[r²SCAN+rVV10] Cs3Sc2Cl9 (space group R-3c): vibrational entropy (50 K) = 98 J/(mol K), vibrational entropy (100 K) = 235 J/(mol K), vibrational entropy (200 K) = 430 J/(mol K), vibrational entropy (298 K) = 557 J/(mol K), vibrational entropy (600 K) = 794 J/(mol K), vibrational entropy (1000 K) = 972 J/(mol K)
[DFT (r2SCAN)] Y2O2(CO3) (space group Cmcm): vibrational entropy (50 K) = 7.2 J/(mol K), vibrational entropy (100 K) = 32.8 J/(mol K), vibrational entropy (200 K) = 91.2 J/(mol K), vibrational entropy (298 K) = 140.8 J/(mol K), vibrational entropy (600 K) = 250.4 J/(mol K), vibrational entropy (1000 K) = 343.2 J/(mol K)